Simulation summary

[r2SCAN+U] K3Fe2O4 (space group Fdd2): K/G = 2.03, longitudinal sound velocity v_L = 5.72 km s⁻¹, transverse speed of sound = 3.12 km s⁻¹, average speed of sound = 3.48 km s⁻¹, Debye temperature (Θ_D) = 411 K, minimum lattice thermal conductivity κ_min = 1.0 W/m-K
[DFT-r2SCAN] PrBS₃ (space group Pna2₁): K/G = 2.32, longitudinal sound velocity v_L = 4.85 km s⁻¹, transverse speed of sound = 2.54 km s⁻¹, average speed of sound = 2.84 km s⁻¹, Debye temperature (Θ_D) = 307 K, minimum lattice thermal conductivity κ_min = 0.73 W/m-K
[r2SCAN+U] CoCr(PO₄)₂ (space group P2₁/m): K/G = 1.21, longitudinal sound velocity v_L = 6.52 km s⁻¹, transverse speed of sound = 4.09 km s⁻¹, average speed of sound = 4.50 km s⁻¹, Debye temperature (Θ_D) = 604 K, minimum lattice thermal conductivity κ_min = 1.7 W/m-K
[r2SCAN+rVV10] K₂CuNbSe₄ (space group Fddd): K/G = 2.27, longitudinal sound velocity v_L = 3.02 km s⁻¹, transverse speed of sound = 1.59 km s⁻¹, average speed of sound = 1.78 km s⁻¹, Debye temperature (Θ_D) = 174 K, minimum lattice thermal conductivity κ_min = 0.37 W/m-K
[DFT-r2SCAN] Ag₄Zn₃ (space group I4/mmm) (remark: metallic, and in good metals electrons carry most of the heat): K/G = 3.54, longitudinal sound velocity v_L = 3.90 km s⁻¹, transverse speed of sound = 1.77 km s⁻¹, average speed of sound = 1.99 km s⁻¹, Debye temperature (Θ_D) = 236 K, minimum lattice thermal conductivity κ_min = 0.66 W/m-K
[DFT-r2SCAN] CaMg₂Sn₂ (space group I4/mmm) (remark: metallic, and in good metals electrons carry most of the heat): K/G = 4.71, longitudinal sound velocity v_L = 3.74 km s⁻¹, transverse speed of sound = 1.52 km s⁻¹, average speed of sound = 1.72 km s⁻¹, Debye temperature (Θ_D) = 171 K, minimum lattice thermal conductivity κ_min = 0.42 W/m-K
[DFT-r2SCAN] Ca₂CoIr₃Ga₄ (space group P-4m2) (remark: metallic, and in good metals electrons carry most of the heat): K/G = 4.45, longitudinal sound velocity v_L = 4.03 km s⁻¹, transverse speed of sound = 1.68 km s⁻¹, average speed of sound = 1.90 km s⁻¹, Debye temperature (Θ_D) = 216 K, minimum lattice thermal conductivity κ_min = 0.60 W/m-K
[DFT-r2SCAN] LaCuGaAl (space group R3m) (remark: metallic, and in good metals electrons carry most of the heat): K/G = 1.59, longitudinal sound velocity v_L = 4.83 km s⁻¹, transverse speed of sound = 2.83 km s⁻¹, average speed of sound = 3.13 km s⁻¹, Debye temperature (Θ_D) = 337 K, minimum lattice thermal conductivity κ_min = 0.76 W/m-K
[DFT-r2SCAN] Li₁₀Zn₄O₉ (space group P4₂/nmc): K/G = 1.70, longitudinal sound velocity v_L = 7.19 km s⁻¹, transverse speed of sound = 4.13 km s⁻¹, average speed of sound = 4.58 km s⁻¹, Debye temperature (Θ_D) = 647 K, minimum lattice thermal conductivity κ_min = 1.9 W/m-K
[DFT-r2SCAN] BaCa2Zn3 (space group P4/mmm) (remark: metallic, and in good metals electrons carry most of the heat): K/G = 1.74, longitudinal sound velocity v_L = 3.62 km s⁻¹, transverse speed of sound = 2.07 km s⁻¹, average speed of sound = 2.30 km s⁻¹, Debye temperature (Θ_D) = 227 K, minimum lattice thermal conductivity κ_min = 0.48 W/m-K
[r2SCAN+rVV10] Ba₅SbP₂ (space group I4/mcm): K/G = 1.54, longitudinal sound velocity v_L = 3.41 km s⁻¹, transverse speed of sound = 2.01 km s⁻¹, average speed of sound = 2.23 km s⁻¹, Debye temperature (Θ_D) = 198 K, minimum lattice thermal conductivity κ_min = 0.37 W/m-K
[DFT-r2SCAN] Sr₃La(CN₂)₂F₅ (space group Cm): K/G = 2.65, longitudinal sound velocity v_L = 5.29 km s⁻¹, transverse speed of sound = 2.65 km s⁻¹, average speed of sound = 2.98 km s⁻¹, Debye temperature (Θ_D) = 364 K, minimum lattice thermal conductivity κ_min = 1.0 W/m-K
[DFT-r2SCAN] La3Ga2Ge2 (space group C2/m) (remark: metallic, and in good metals electrons carry most of the heat): K/G = 1.64, longitudinal sound velocity v_L = 4.36 km s⁻¹, transverse speed of sound = 2.53 km s⁻¹, average speed of sound = 2.81 km s⁻¹, Debye temperature (Θ_D) = 282 K, minimum lattice thermal conductivity κ_min = 0.60 W/m-K
[DFT-r2SCAN] jarlite-type Na₂Sr₇Al₆F₃₄: K/G = 2.00, longitudinal sound velocity v_L = 5.57 km s⁻¹, transverse speed of sound = 3.05 km s⁻¹, average speed of sound = 3.40 km s⁻¹, Debye temperature (Θ_D) = 436 K, minimum lattice thermal conductivity κ_min = 1.2 W/m-K
[DFT-r2SCAN] Ca₄Cr₇Al₅₁ (space group P-3m1) (remark: metallic, and in good metals electrons carry most of the heat): K/G = 1.42, longitudinal sound velocity v_L = 7.16 km s⁻¹, transverse speed of sound = 4.32 km s⁻¹, average speed of sound = 4.78 km s⁻¹, Debye temperature (Θ_D) = 557 K, minimum lattice thermal conductivity κ_min = 1.4 W/m-K
[r2SCAN+rVV10] Ba5CrN5 (space group C2/m): K/G = 2.09, longitudinal sound velocity v_L = 3.51 km s⁻¹, transverse speed of sound = 1.90 km s⁻¹, average speed of sound = 2.12 km s⁻¹, Debye temperature (Θ_D) = 217 K, minimum lattice thermal conductivity κ_min = 0.48 W/m-K